Calculated properties

compound & space group & case & method & median free path (heat carriers) [nm] & median speed (heat carriers) [km/s] & median lifetime (heat carriers) [ps] \\
\hline
KLi6TaO6 & R-3m & at 600 K & r2SCAN & 9.9 & 3.2 & 3.6 \\
melilite-type CoBa$_2$Si$_2$O$_7$ & - & at 600 K & r²SCAN+U & 22 & 2.5 & 9.1 \\
FeTa2S6 & Cm & at 600 K & r²SCAN+rVV10 & 76 & 2.9 & 21 \\
AlSiSe & R$\bar{3}$m & at 600 K & r²SCAN+rVV10 & 48 & 2.9 & 16 \\
Cr$_4$CoZnO$_8$ & F$\bar{4}$3m & at 600 K & r²SCAN+U & 82 & 3.8 & 19 \\
Al$_4$InCuSe$_8$ & C2 & at 600 K & r2SCAN & 58 & 2.3 & 22 \\
MnSbSe$_2$I & C2/m & at 300 K & r²SCAN+rVV10 & 10 & 1.6 & 6.5 \\
InScCu$_2$O$_4$ & P$\bar{3}$m1 & at 600 K & r2SCAN & 59 & 3.1 & 17 \\
GdRbO$_2$ & R$\bar{3}$m & at 600 K & r2SCAN & 7.4 & 2.5 & 3.3 \\
RhSbS & Pca21 & at 600 K & r2SCAN & 62 & 2.9 & 17 \\
NiMgSiO$_4$ olivine & - & at 600 K & r²SCAN+U & 16 & 4.2 & 3.7 \\
PtCaF$_6$ & R$\bar{3}$ & at 300 K & r2SCAN & 5.4 & 2.3 & 2.7 \\
Er$_2$BaSe$_4$ & Pnma & at 600 K & r²SCAN+rVV10 & 15 & 1.9 & 6.9 \\
Ga$_2$MgGeN$_4$ & I$\bar{4}$2m & at 300 K & r2SCAN & 320 & 4.5 & 67 \\
Mn$_4$ZnAgSe$_8$ & F$\bar{4}$3m & at 300 K & r2SCAN & 48 & 1.9 & 21 \\
Li$_3$GaB$_2$O$_6$ & P$\bar{1}$ & at 600 K & r2SCAN & 18 & 3.3 & 3.8 \\
PdSe2 & Pa-3 & at 300 K & r2SCAN & 7.0 & 1.8 & 4.0 \\
Pb$_3$Li$_{14}$K$_2$O$_{14}$ & Immm & at 300 K & r2SCAN & 29 & 2.7 & 9.1 \\
Cu2FeAsO6 & P1 & at 300 K & r²SCAN+U & 29 & 3.4 & 6.9 \\
CoSn-type InNi & - & at 300 K & r2SCAN & 15 & 2.1 & 7.6 \\
AlB2-type MgB$_2$ & - & at 600 K & r2SCAN & 8.0 & 6.9 & 1.4 \\
CaFe2O4-type Sc$_2$SrO$_4$ & - & at 300 K & r2SCAN & 26 & 3.8 & 7.4 \\
NASICON-type BaTi$_4$P$_6$O$_{24}$ & - & at 600 K & r2SCAN & 0.99 & 2.0 & 0.52 \\
BaRuCl6 & C2/c & at 300 K & r²SCAN+rVV10 & 22 & 1.8 & 12 \\